BaYF5 [P21/m] was studied in HSE06 hybrid DFT, where its calculated band gap equals 8.84 eV.

Within GFN1-xTB (tight binding), W4PdGaS8 [F-43m, no. 216] is found to have a shear modulus (Hill average) of 12.94 GPa, a Young's modulus (Hill average) of 37.40 GPa, an elastic constant C11 of 127.5 GPa, an elastic constant C12 of 106.7 GPa, an elastic constant C44 of 14.99 GPa and a Poisson's ratio (Hill average) of 0.445.

YAu6In2 [C2/m] was studied in r2SCAN meta-GGA, where its electrons per atom (filled shells, Y 4d) equals 2.3, its band centre from the Fermi level (filled shells, Y 4d) equals -3.38 eV, its electrons per atom (filled shells, Au 5d) equals 9.7, its band centre from the Fermi level (filled shells, Au 5d) equals -4.81 eV, its electrons per atom (filled shells, In 5s) equals 1.3 and its band centre from the Fermi level (filled shells, In 5s) equals -5.99 eV.

CaCl2-type platinum dioxide was studied in r2SCAN meta-GGA, where its hole mass (along b) equals 0.69 m_e, its hole mass (along a) equals 1.4 m_e and its hole mass (along c) equals 2.6 m_e.